When NaBiWO<sub>4</sub>(SeO<sub>4</sub>) (No. 82) is calculated with r2SCAN shifted to the HSE06 gap, the E<sub>onset</sub> (direct absorption, α = 1/μm) is 5.14 eV, the calculated onset energy in excess of the band gap E<sub>g</sub> is 0.03 eV, the E<sub>onset</sub> (direct absorption, α = 10/μm) is 5.23 eV, the α<sub>dir</sub>(589 nm) is 0.00 per μm and the ideal solar cell efficiency for a 0.5 μm thick absorber with direct absorption only is 0.0 %.
When Th(SO<sub>4</sub>)(OH)<sub>2</sub> (No. 62) is calculated with r2SCAN meta-GGA, the shear modulus of elasticity is 27.9 GPa, the modulus of elasticity is 71.2 GPa, the Poisson's ratio σ is 0.28, the mass density is 4.75 g/cm³, the incompressibility K is 49.3 GPa and the universal anisotropy index (5G_V/G<sub>R</sub> + K<sub>V</sub>/K<sub>R</sub> − 6) is 0.72.
When Zn<sub>5</sub>SeS<sub>4</sub> (No. 119) is calculated with HSE06 hybrid DFT, the average volume per atom is 20.6 Å³/atom.
When PbBe<sub>2</sub>(PO<sub>4</sub>)<sub>2</sub> (No. 14) is calculated with r2SCAN meta-GGA, the E<sub>form</sub> is -2.55 eV/atom.
We ran r2SCAN meta-GGA on Ti<sub>4</sub>Co<sub>2</sub>In<sub>5</sub> (No. 10) and found that its magnetic moment per atom is 0.00 Bohr magnetons per atom.
When copper(II) bromide (No. 12) (for T = 300 K) is calculated with r2SCAN+rVV10, the frequency ω at which the normalized cumulative κ<sub>L</sub> of 100 nm grains reaches 50% is 60 cm-1 and the frequency ω at which the normalized cumulative κ<sub>L</sub> of 100 nm grains reaches 90% is 102 cm-1.
We ran HSE06 hybrid DFT on MoNi<sub>3</sub> (No. 194) and found that its min. optical phonon freq. at Γ (imag. as negative) is 130.6 cm-1.
When baddeleyite-type titanium dioxide is calculated with WC, the calculated band gap is 2.25 eV. In experiments on TiO2 (phase not stated), the band gap is 3.0 eV (bulk).